DFT results

[r2SCAN+rVV10] orthorhombic C₈H₁₂FeN₂O₄S (space group Pmc2₁): bulk modulus = 37 GPa
[r2SCAN+rVV10] SeF (space group P1): bulk modulus = 13 GPa